First-principles data

Calculations on C₁₃H₁₀BrNO₂ (space group P1̄) with r2SCAN+rVV10 yield an electron density of states mass of 9.6 m_e, an effective density of conduction states at 300 K of 7.5e+20 per cm³, a distance to the next conduction band of 0.07 eV, a hole mass of 6.5 m_e, a hole density of states mass of 7.0 m_e and an effective density of valence states at 300 K of 4.7e+20 per cm³.
Calculations on amorphous 75HfO₂-8.7Sc₂O₃-16.3TiO₂ (mol%) with r2SCAN+rVV10 (remark: a learned potential made the glass) yield a Cahill-Pohl minimum thermal conductivity at 300 K of 0.95 W/(m K), a Cahill-Pohl minimum thermal conductivity at high temperature of 1.1 W/(m K), a longitudinal speed of sound of 4.97 km/s and a transverse speed of sound of 2.55 km/s.
Calculations on AlRh₂Ti (space group P4/mmm) with DFT-PBEsol yield a lowest optical phonon at the zone centre (negative if imaginary) of 136.4 cm⁻¹.
Calculations on PuRa₂S₆ (space group P4₂/nmc) with r2SCAN+rVV10 yield an electron density of states mass of 17 m_e, an effective density of conduction states at 300 K of 1.7e+21 per cm³, a distance to the next conduction band of its spin of 0.12 eV, a hole mass of 2.3 m_e, a hole density of states mass of 6.2 m_e and an effective density of valence states at 300 K of 3.9e+20 per cm³.
With r2SCAN+rVV10, we obtain for Sn4SbTe2S (space group P2/m) an interband ε2 (3 eV) of 15 and an interband ε2 (5 eV) of 3.4.
Calculations on BaMgPd2Zn2 (space group P-3m1) with PET-OMat-S (machine-learned potential) yield a lowest optical phonon at the zone centre (negative if imaginary) of 60.03 cm⁻¹.
Calculations on GaCo₃Fe₂ (space group C2/m) with DFT-PBEsol yield a density of states within about 0.4 eV of the Fermi level of 0.845 states/eV per atom, a spin polarisation near the Fermi level of -48.78 % and a largest spin moment on one atom of 2.544 μB.
With PBE0, we obtain for Mg on Si's site next to P on Si's site in β-Si3N4 (space group P63/m) a binding energy (positive if they attract) (Mg_Si(0) + P_Si(+1) → Mg_Si–P_Si(+1)) of 0.57 eV, a binding energy (positive if they attract) (Mg_Si(-1) + P_Si(+1) → Mg_Si–P_Si(0)) of 1.01 eV, a binding energy (positive if they attract) (Mg_Si(-2) + P_Si(+1) → Mg_Si–P_Si(-1)) of 1.52 eV and a binding energy (positive if they attract) (Mg_Si(-2) + P_Si(-1) → Mg_Si–P_Si(-3)) of -0.37 eV.